[DFT (r2SCAN)] BeS₃ScTl [Cmcm]: number of electrons in occupied 6s states per Tl atom = 1.9, occupied Tl 6s band centre relative to the VBM = -4.29 eV, number of electrons in occupied 6p states per Tl atom = 0.8, number of electrons in occupied 3d states per Sc atom = 1.6, number of electrons in occupied 3p states per S atom = 4.7, occupied S 3p band centre relative to the VBM = -2.58 eV
[DFT (r2SCAN)] BaMg₃Pt₂ [C2/m]: number of electrons in occupied 5p states per Ba atom = 6.0, occupied Ba 5p band center relative to the Fermi level = -13.79 eV, number of electrons in occupied 5d states per Pt atom = 9.5, occupied Pt 5d band center relative to the Fermi level = -3.13 eV
[DFT (r2SCAN)] As₂BaCePt₂ [P3̄m1]: number of electrons in occupied 5p states per Ba atom = 6.0, occupied Ba 5p band center relative to the Fermi level = -13.42 eV, number of electrons in occupied 5d states per Ce atom = 2.0, occupied Ce 5d band center relative to the Fermi level = -3.01 eV
[r2SCAN+rVV10] Sn3BrCl5 [C2/m]: number of electrons in occupied 5s states per Sn atom = 1.9, occupied Sn 5s band centre relative to the VBM = -4.99 eV, number of electrons in occupied 5p states per Sn atom = 1.3, number of electrons in occupied 4p states per Br atom = 5.4, occupied Br 4p band centre relative to the VBM = -2.49 eV, number of electrons in occupied 3p states per Cl atom = 5.4
[DFT (r2SCAN)] Ag₄P₂Sr [R3̄m]: number of electrons in occupied 4d states per Ag atom = 9.9, occupied Ag 4d band center relative to the Fermi level = -5.11 eV, number of electrons in occupied 3p states per P atom = 4.4, occupied P 3p band center relative to the Fermi level = -3.11 eV
[DFT (r2SCAN)] IrNpSn [Amm2]: number of electrons in occupied 6d states per Np atom = 2.5, occupied Np 6d band center relative to the Fermi level = -2.92 eV, number of electrons in occupied 5f states per Np atom = 4.1, occupied Np 5f band center relative to the Fermi level = -0.81 eV, number of electrons in occupied 5d states per Ir atom = 8.0, occupied Ir 5d band center relative to the Fermi level = -2.78 eV
[DFT (r2SCAN)] Al₃GeMg₂ [R3̄m]: number of electrons in occupied 3p states per Al atom = 2.5, occupied Al 3p band center relative to the Fermi level = -4.11 eV, number of electrons in occupied 4s states per Ge atom = 1.4, occupied Ge 4s band center relative to the Fermi level = -8.39 eV, number of electrons in occupied 4p states per Ge atom = 3.2, occupied Ge 4p band center relative to the Fermi level = -3.97 eV
[DFT (r2SCAN)] Ag₂BaMgO₈V₂ [P3̄]: number of electrons in occupied 4d states per Ag atom = 9.9, occupied Ag 4d band centre relative to the VBM = -1.45 eV, number of electrons in occupied 5p states per Ba atom = 5.9, occupied Ba 5p band centre relative to the VBM = -11.13 eV, number of electrons in occupied 3d states per V atom = 3.0, occupied V 3d band centre relative to the VBM = -3.77 eV